formula	space group	system	theory	result
ScAl7N8	Cm	Al 2p core level, reference: aluminium, in space group 225	r2SCAN meta-GGA	binding energy relative to the valence band maximum 71.31 eV; core-level ΔE$_{b}$ -1.39 eV; initial-state core-level shift -3.17 eV; screening contribution to ΔE$_{B}$ 1.78 eV
cubic TiBaO$_{3}$	-	Ti 2p XPS peak, reference: titanium, in space group 194	r2SCAN meta-GGA	binding energy relative to the valence band maximum 455.47 eV; core-level ΔE$_{b}$ 1.67 eV; initial-state core-level shift 0.12 eV; screening contribution to ΔE$_{B}$ 1.55 eV
MoSrO$_{3}$	C2/m, monoclinic	Sr 3d5/2 XPS peak	HSE06 hybrid DFT	binding energy relative to the valence band maximum 132.09 eV
CsH$_{2}$PO$_{2}$	Pnma, orthorhombic	Cs 3d XPS peak, reference: caesium, in space group 229	r2SCAN meta-GGA	binding energy relative to the valence band maximum 722.78 eV; core-level ΔE$_{b}$ -3.82 eV; initial-state core-level shift -5.62 eV; screening contribution to ΔE$_{B}$ 1.80 eV
Lu$_{4}$Ba$_{3}$O$_{9}$	R32, rhombohedral	Ba 3d XPS peak, reference: barium, in space group 229	r2SCAN meta-GGA	binding energy relative to the valence band maximum 778.77 eV; core-level ΔE$_{b}$ -1.73 eV; initial-state core-level shift -3.49 eV; screening contribution to ΔE$_{B}$ 1.76 eV
Ga$_{4}$SrO$_{7}$	C2/c, monoclinic	Ga 2p3/2 XPS peak	HSE06 hybrid DFT	binding energy relative to the valence band maximum 1111.98 eV
AlGaN$_{2}$	Pmc2$_{1}$, orthorhombic	N 1s XPS peak, reference: TiN, in space group 225	r2SCAN meta-GGA	binding energy relative to the valence band maximum 395.15 eV; core-level ΔE$_{b}$ -2.02 eV; initial-state core-level shift -3.25 eV; screening contribution to ΔE$_{B}$ 1.23 eV
NbLaBa$_{2}$O$_{6}$	C2/m, monoclinic	O 1s XPS peak	HSE06 hybrid DFT	binding energy relative to the valence band maximum 525.96 eV
SnHfO$_{4}$	I$\bar{4}$m2, tetragonal	Hf 4f XPS peak, reference: hafnium, in space group 194	r2SCAN meta-GGA	binding energy relative to the valence band maximum 13.91 eV; core-level ΔE$_{b}$ -0.29 eV; initial-state core-level shift -2.41 eV; screening contribution to ΔE$_{B}$ 2.12 eV
Cu2Ga2Se3S	C2	Se 3d core level, reference: 2H-NbSe2, in space group 194	r2SCAN meta-GGA	binding energy relative to the valence band maximum 54.52 eV; core-level ΔE$_{b}$ 1.42 eV; initial-state core-level shift 0.83 eV; screening contribution to ΔE$_{B}$ 0.59 eV
Ga$_{3}$InN$_{4}$	Cm, monoclinic	N 1s XPS peak, reference: TiN, in space group 225	r2SCAN meta-GGA	binding energy relative to the valence band maximum 395.65 eV; core-level ΔE$_{b}$ -1.52 eV; initial-state core-level shift -2.18 eV; screening contribution to ΔE$_{B}$ 0.66 eV
InZnAsTe	R3m, rhombohedral	As 3d XPS peak, reference: arsenic, in space group 166	r2SCAN meta-GGA	binding energy relative to the valence band maximum 40.07 eV; core-level ΔE$_{b}$ -1.63 eV; initial-state core-level shift -1.86 eV; screening contribution to ΔE$_{B}$ 0.24 eV
Cd$_{2}$MgSe$_{2}$S	Cmc2$_{1}$, orthorhombic	Se 3d5/2 XPS peak	HSE06 hybrid DFT	binding energy relative to the valence band maximum 51.97 eV